| Formula | Symmetry | Case | Method | Remark | Result | experimental value |
|---|---|---|---|---|---|---|
| orthorhombic perovskite strontium zirconate | Pnma | - | DFT (r2SCAN) | - | ρ_calc 5.42 g cm⁻³; E_hull (compound itself excluded from the hull) -38 meV atom⁻¹; cohesive energy of the solid 6.79 eV/atom | density = 5.45 g/cm³ |
| RbPuO3(SeO3) | P1 | - | r²SCAN+U | - | valence band edge splitting ΔEv between spin channels 0.09 eV; energy of the other spin channel's band edge above the conduction band minimum 0.23 eV | - |
| BiSb2Te4 | R-3m | - | r²SCAN+rVV10 | - | mean atomic volume 32.9 Å³ per atom | - |
| non-crystalline Si0.6B0.32Al0.08O0.72N0.72 | - | - | r²SCAN+rVV10 | a learned potential made the glass | specific heat capacity in the harmonic approximation at 100 K 0.218 J g⁻¹ K⁻¹; specific heat capacity in the harmonic approximation at 150 K 0.376 J g⁻¹ K⁻¹; specific heat capacity in the harmonic approximation at 200 K 0.520 J g⁻¹ K⁻¹; specific heat capacity in the harmonic approximation at 250 K 0.646 J g⁻¹ K⁻¹; specific heat capacity in the harmonic approximation at room temperature 0.754 J g⁻¹ K⁻¹; specific heat capacity in the harmonic approximation at 400 K 0.921 J g⁻¹ K⁻¹ | - |
| Fe6NiPt5 | Immm | - | r²SCAN + spin-orbit coupling | - | anisotropy constant K 8.70 MJ/m³; MAE 1.3 meV per magnetic atom; μ₀H_a 14 T; hardness parameter κ 2.14; upper bound on (BH)_max 475 kJ/m³; spin magnetization 1.54 T | - |
| Co4Ti3Ni | Im-3m | - | PET-OMat-S (machine-learned potential) | - | formation enthalpy -0.31 eV/atom | - |
| barium zirconate/barium stannate heterojunction on a (001) BaZrO3 substrate | - | - | a dielectric-dependent hybrid + spin-orbit coupling | - | VBO (BaZrO3 relative to BaSnO3) 0.091 eV; calculated band gap of BaZrO3 5.163 eV; calculated band gap of BaSnO3 2.642 eV | - |
| Cd2GeTe4 | I-4 | - | r²SCAN+rVV10 | - | energy offset between the first and second valence bands 0.00 eV | - |
| CaNi4B | P6/mmm | - | DFT (r2SCAN) | - | ρλ along the worst axis 17.3 ×10⁻¹⁶ Ω m² | - |
| CaGa2S4 | Fddd | interstitial H, in the growth that favours it most | r²SCAN with HSE06 band edges | - | formation energy E_f of the defect with charge +1 for a Fermi level at the top of the valence band -0.16 eV; formation energy E_f of the defect with charge 0 for a Fermi level at the top of the valence band 2.73 eV; formation energy E_f of the defect with charge -1 for a Fermi level at the top of the valence band 3.87 eV | - |
| TaNbRu3 | Cmcm | - | DFT (LDA) | - | formation enthalpy -0.13 eV/atom | - |
| NbVO5 | P4/n | - | hybrid DFT (HSE06) | - | calculated band-gap energy 3.23 eV | - |
| Na2Ce2USe6 | C2/m | - | r²SCAN+rVV10 | - | formation enthalpy -1.80 eV/atom | - |
| scheelite-type barium tungstate | I41/a | biaxial ε∥ = +3%, (001) plane | hybrid DFT (HSE06) | - | calculated band-gap energy 6.30 eV | - |
| SrZn3Sb3 | R-3 | - | r²SCAN+rVV10 | - | CIE 1976 lightness 63; CIE a* 0.00; CIELAB b* -12; CIE 1976 a,b chroma 12 | - |
| Sr6AlMo3O14 | C2 | - | r²SCAN+U and HSE06 | - | electronic dielectric constant 6.31; lattice contribution to the static dielectric constant 15.9; n 2.51; linear birefringence 0.489; reflectivity below the band gap 0.185; electronic polarizability 48.4 Å³ per formula unit | - |
| Tl4SiS4 | Cc | - | hybrid DFT (HSE06) | - | magnetic moment 0.00 Bohr magnetons per atom | - |
| La2Zn | C2/m | - | DFT (r2SCAN) | - | mean atoms-in-molecules (AIM) charge on La 0.57 e; mean atoms-in-molecules (AIM) charge on Zn -1.14 e | - |
| Fe3Ni2 | P4/mmm | - | DFT (r2SCAN) | - | CIE 1976 lightness 83; CIE a* -2; CIELAB b* 4; CIE 1976 a,b chroma 4 | - |
| Rb3Np2O5F2 | I4/mmm | - | r²SCAN shifted to the HSE06 gap | - | static refractive index n(0) 1.89; electronic dielectric constant 3.59; real refractive index (589 nm) 2.00; birefringence in the long-wavelength limit 0.187; optical birefringence at 589 nm 0.255; E_onset (direct absorption, α = 1/μm) 2.74 eV | - |
| Fddd Sc2Se3(001) on R-3c LaAlO3(10-14) | - | - | r²SCAN+rVV10 | - | interfacial work of separation 1.42 J m⁻²; minimum atom–atom distance between film and substrate 1.92 Å; interfacial dipole shift 0.129 eV | - |
| V2NiRh9 | P4/mmm | - | DFT (r2SCAN) | - | per-atom electron population of the occupied V(3d) states 3.7; EF-referenced center of mass of the occupied V 3d partial DOS -2.39 eV; per-atom electron population of the occupied Ni(3d) states 8.7; EF-referenced center of mass of the occupied Ni 3d partial DOS -1.83 eV; per-atom electron population of the occupied Rh(4d) states 8.2; EF-referenced center of mass of the occupied Rh 4d partial DOS -3.10 eV | - |
| In2AlGaSe6 | P1 | - | r²SCAN+D3(BJ)-ATM | - | calculated band-gap energy 1.47 eV | - |
| YFe5B2 | Immm | - | DFT (r2SCAN) | - | mean atomic volume 11.8 Å³ per atom | - |